At the r2SCAN level, orthorhombic WFeIr2 (space group Pmmm) shows a magnetization M of 0.71 μ_B/atom.
According to r2SCAN, tetragonal MnGa4Al (space group I4/mcm) has a magnetization M of 0.00 μ_B/atom.
At the BEEF-vdW level, tetragonal Mn3Fe3PtCo (space group P4mm) (-0.75% biaxial strain in the (001) plane) (remark: doubtful) shows a magnetization M of 0.67 μ_B/atom.
According to HSE06, the (010) surface of orthorhombic RuCo4Ni (space group Amm2) (3.8 Å film) has a magnetization M of 1.86 μ_B/atom.